Hf₂ZrO₆ (space group P4₂/mnm) was studied in r2SCAN, where its net magnetic moment equals 0.00 μB/formula unit.